{"formula": "Zr2GaP", "sg": "P21/m", "xc": "r2SCAN", "ε_2^inter(0.5 eV)": 54, "ε_2^inter(0.75 eV)": 43, "ε_2^inter(1 eV)": 36, "ε_2^inter(1.25 eV)": 30, "ε_2^inter(1.5 eV)": 25, "ε_2^inter(2 eV)": 19}